- BaMnGaF7 (C2/c): DFT (r2SCAN) net moment per formula unit 0.00 μB
- hexagonal Co6 Nb1 Ti1 (#187): optB86b-vdW net moment per formula unit 0.00 μB
- PtSbS (P213): DFT-PBE net moment per formula unit 0.00 μB
- Cs2RuO4 (Pnma): DFT (r2SCAN) net moment per formula unit 0.00 μB
- cubic C1 Fe1 Mg2 Ti3 (#227): DFT-PBE (remark: another spin order may be lower) net moment per formula unit 1.46 μB
- tetragonal La1 N4 Ni2 Th1 (#121): DFT (r2SCAN) net moment per formula unit 1.03 μB
- monoclinic Ca1 Ge1 I4 (#12): HSE06+D3 net moment per formula unit 0.00 μB
- sodalite-type Li4Ga3Si3O12Cl: r²SCAN+rVV10 net moment per formula unit 0.00 μB
- orthorhombic Cr1 Si2 Ti1 (#31): DFT (r2SCAN) net moment per formula unit 2.0 μB
- monoclinic rhenium(IV) fluoride (#13): DFT (r2SCAN) net moment per formula unit 0.00 μB
- orthorhombic B3 Mo3 Ru1 (#63): DFT (r2SCAN) net moment per formula unit 0.00 μB
- cubic Cs1 F2 K1 (#227): hybrid DFT (HSE06) net moment per formula unit 0.00 μB
- monoclinic Al4 As4 Cd1 S1 (#8): r²SCAN+rVV10 net moment per formula unit 0.00 μB
- LiVFe2Si2 (P-3m1): DFT (r2SCAN) net moment per formula unit 0.00 μB
- KY2OsO6 (P21/c): DFT (r2SCAN) net moment per formula unit 0.00 μB
- monoclinic Ag2 Fe4 S5 Se2 (#5): DFT (r2SCAN) net moment per formula unit 0.00 μB